- Cu<sub>3</sub>KS<sub>2</sub> in C2/m: r2SCAN shifted to the HSE06 gap theoretical onset above band gap 0.17 eV, onset of direct absorption at 10 per μm 2.86 eV, direct absorption at 589 nm 3.2 per μm, efficiency of an ideal solar cell 0.5 μm thick by direct absorption 24.8 %
- AlZn<sub>2</sub>Au<sub>4</sub>La in R-3m: r2SCAN meta-GGA wavelength (dip in reflectance) 470 nm, reflectance (dip in reflectance) 62 %